Calculated properties

At the r2SCAN + spin-orbit coupling level, SnAl2V6 (C2/m) shows a magnetic anisotropy energy of 0.020 meV per magnetic atom.
According to r2SCAN+U, V2Mn3O8 (Cmce) has a compliances at 0 K (S11) of 8.07 1/TPa, a compliances at 0 K (S22) of 6.97 1/TPa, a compliances at 0 K (S33) of 7.93 1/TPa, a compliances at 0 K (S12) of -1.83 1/TPa, a compliances at 0 K (S13) of -2.62 1/TPa and a compliances at 0 K (S23) of -2.50 1/TPa.